Simulation summary

* NaBaScF6 (P-31c): r2SCAN Ba quadrupolar coupling magnitude 16.1 MHz, highest-frequency Ba NQR line 8.04 MHz, principal component of the electric field gradient at the scandium site 0.44 ×10²¹ V/m², asymmetry parameter of the electric field gradient at Sc 0.00, Sc quadrupolar coupling magnitude 2.37 MHz, highest-frequency Sc NQR line 0.507 MHz
* NiPt3Si8 (Pm-3m): PBEsol (remark: without LO-TO splitting) ω_max(Γ) 409 cm^-1